DFT results

When MgCu₅In₇ (space group Imm2) is calculated with r2SCAN, the interband ε2 (0.5 eV) is 169, the interband ε2 (0.75 eV) is 124, the interband ε2 (1 eV) is 78, the interband ε2 (1.25 eV) is 57, the interband ε2 (1.5 eV) is 42 and the interband ε2 (2 eV) is 22.
We ran r2SCAN on Sr₃Au₂Ge₄ (space group C2/m) and found that its interband ε2 (3 eV) is 11 and its interband ε2 (5 eV) is 5.7.
We ran r2SCAN on Pd₉In₂Bi (space group P4/mmm) and found that its interband ε2 (3 eV) is 12 and its interband ε2 (5 eV) is 5.3.
When Zr₄RhPd (space group Cmmm) is calculated with r2SCAN, the interband ε2 (0.5 eV) is 51, the interband ε2 (0.75 eV) is 44, the interband ε2 (1 eV) is 38, the interband ε2 (1.25 eV) is 34, the interband ε2 (1.5 eV) is 34 and the interband ε2 (2 eV) is 27.